First-principles data

## monoclinic PtSSe in C2/m, No. 12
optPBE-vdW results
unit cell volume (Z = 4): 270.5 Å³

## Na3PS4 in I-43m
r2SCAN+rVV10 results
unit cell volume (Z = 2): 331.0 Å³
volume per atom: 20.69 Å³